Calculated properties

Compound & Symmetry & Theory & Reflectivity at 450 nm [%] & Reflectivity at 550 nm [%] & Reflectivity at 633 nm [%] & Reflectivity at 650 nm [%] \\
\hline
Ba$_2$LaRh$_9$ & R$\bar{3}$m, no. 166 & DFT (r2SCAN) & 55 & 61 & 62 & 63 \\